First-principles data

compound  theory  remark  result
ZnTe incorporating 3% MgTe and 10^18 sodium atoms per cm³, grown at 500 °C with anion share 0.25 under a hydrogen pressure of 10^−1 bar and subsequently heat-treated at 450 °C  VASP (PBEsol with hybrid band edges)  -  log10 of the holes per cm³ 14.27; supersaturation 0.158 eV
crystal of germanium grown at 750 °C with aluminum impurities at a density of 10^20.2 cm⁻³  VASP (PBEsol with hybrid band edges)  -  log10 of the holes per cm³ 20.20; acceptor level 0.00694 eV; supersaturation -0.0561 eV
WS2–MoS2 mixed crystal with 5% MoS2 and Nb impurities at a density of 10^20.6 cm⁻³ (growth conditions: 1100 °C, anion share 0.87)  VASP (PBEsol with hybrid band edges)  -  log10 of the holes per cm³ 20.60; supersaturation 0.0358 eV
InAs with 47% GaAs, doped with 10^16.1 cm⁻³ C, grown at 500 °C with anion share 0.5 and 10^−1 bar of hydrogen, annealed at 400 °C  VASP (PBEsol)  -  log10 of the holes per cm³ 18.05; log10 of the compensating charge per cm³ 15.19; supersaturation 1.48 eV
GaAs with 40% GaP, doped with 10^17.9 cm⁻³ Mg, grown at 1000 °C with anion share 0.7  VASP (PBEsol with hybrid band edges)  -  log10 of the holes per cm³ 17.82; acceptor level 0.0279 eV; supersaturation -0.516 eV
CuInSe2, doped with 10^18 cm⁻³ Cd, grown at 600 °C with anion share 0.4 and copper share 0.8  VASP (PBEsol with hybrid band edges)  -  log10 of the holes per cm³ 4.283; log10 of the compensating charge per cm³ 19.24; log10 of the solubility per cm³ 20.98; supersaturation -0.554 eV
CuGaO2:Li ([Li] = 10^18.5 cm⁻³, growth temperature 500 °C, anion share 0.8, Cu share 0.5)  VASP (PBEsol)  -  log10 of the holes per cm³ 18.81
SnSe, doped with 10^18.9 cm⁻³ K, grown at 475 °C with anion share 1  Ours   (r2SCAN)  -  log10 of the holes per cm³ 19.96; acceptor level 0.00177 eV; log10 of the compensating charge per cm³ 13.64; supersaturation 0.0535 eV
InSe, doped with 10^18.22 cm⁻³ Zn, grown at 650 °C with anion share 1 and 10^0 bar of hydrogen  VASP (PBEsol with hybrid band edges)  -  log10 of the holes per cm³ 15.44
GaSb grown at 700 °C (anion share 0.5) with Be at a doping level of 10^20.4 cm⁻³  VASP (PBEsol with hybrid band edges)  -  log10 of the holes per cm³ 20.40; acceptor level 0.0101 eV; supersaturation 0.288 eV
aluminum-doped 4H-SiC with a doping concentration of 10^18.3 cm⁻³, annealed at 1200 °C after growth at 1400 °C, an anion share of 0.5 and a hydrogen pressure of 10^−1 bar  VASP (PBEsol with hybrid band edges)  hydrogen from H2 or its compound with the anion, whichever gives it the lower chemical potential  log10 of the holes per cm³ 16.09; log10 of the compensating charge per cm³ 14.65; supersaturation -0.365 eV
GaAs grown at 600 °C (anion share 0.52) with Be at a doping level of 10^18.45 cm⁻³  VASP (PBEsol with hybrid band edges)  -  log10 of the holes per cm³ 18.45; log10 of the compensating charge per cm³ 13.57; supersaturation -0.402 eV